crystal & symmetry & case & functional & result \\
\hline
cubic Ge (110)/tetragonal CuAlSe2 (110) & - & - & r²SCAN+rVV10 with HSE06 band edges & valence band offset E_v(film) − E_v(substrate) 1.40 eV; conduction band offset E_c(film) − E_c(substrate) -0.238 eV \\
scandium nickel germanide ScNiGe & Pnma & - & r²SCAN & dω/dP of the highest-frequency phonon 4.0 cm-1/GPa; −∂ln ν/∂ln V for the topmost phonon mode 1.80; lowest Grüneisen parameter among modes from 50 cm-1 upward 0.6; bulk modulus B 132 GPa \\
Rh-Ga compound RhGa3 & P42/mnm & (001) surface plane, terminated by 1.5 Ga (out of 2 Ga) over RhGa and, on the other side, terminated by 0.5 Ga (out of 2 Ga) over RhGa & r²SCAN & mean surface energy γ 1.01 J/m²; directionally averaged mean tensile surface stress f 1.0 N/m \\
Sr4P & Fdd2 & - & r²SCAN+rVV10 & saturation magnetisation μ_0M_s 0.051 T; DOS spin polarization at E_F 11 % \\